Calculated properties

Ni2Cu2Zn3Sn in R-3m, (01-18) surface by r²SCAN (remark: on (01−18), next to Ni) => E_a(H₂* dissociation, r2SCAN) 0.09 eV